Simulation summary

| Compound | Symmetry | Theory | Remark | Result |
|---|---|---|---|---|
| La4O4Se3 | Amm2 | r2SCAN+rVV10 | - | bulk modulus B 84 GPa |
| InGaAl2Sb4 | Cm | r2SCAN | - | heat of formation -0.24 eV/atom |
| BiSe2 | C2/m | r2SCAN+rVV10 | - | high-frequency edge of the phonon DOS 284 cm^-1 |
| CaPdP | I41md | r2SCAN | - | absorption cross section per unit volume of a small sphere in water from 400 to 700 nm 22 μm²/μm³; absorption cross section per unit volume of a small sphere in water from 700 to 1350 nm 12 μm²/μm³ |
| CePt3Be2 | P6/mmm | r2SCAN | - | mean Bader basin volume V_Bader of Ce 18.9 Å3; mean Bader basin volume V_Bader of Pt 23.0 Å3; mean Bader basin volume V_Bader of Be 2.3 Å3 |
| YAg3Se3 | R-3 | HSE06 + SOC | - | intrinsic Seebeck coefficient at 900 K -534 μV K⁻¹ |
| La6PtZn5 | Cmmm | r2SCAN | - | 3d orbital population per Zn atom (occupied states) 9.9; normalized first moment of the occupied Zn 3d projected density of states about E_F -7.21 eV |
| VWAs4 | C2/m | r2SCAN | the magnetic order is undecided | maximum local magnetic moment 0.70 Bohr magnetons; magnetic polarization J 0.09 T; magnitude of the spin polarisation P at the Fermi energy 26 %; lowest energy among non-FM spin configurations, referenced to FM 2 meV per magnetic atom |